First-principles data

At the PBE level, KPdBi2 in P4/nmm, No. 129 shows a unit cell volume (Z = 2) of 265.0 Å³.
At the r2SCAN+rVV10 level, CaMgCu2P2 in P-3m1, No. 164 shows a cell volume V of 98.94 Å³ and a number of formula units Z of 1.
At the rVV10 level, PuCoC2 in Amm2, No. 38 shows a volume of the unit cell of 100.9 Å³ and a number of atoms in the cell of 8.
At the r²SCAN level, ZrTaNb in Imma, No. 74 shows a cell volume of 242.0 Å³, a number of formula units Z of 4 and a volume per atom of 20.17 Å³.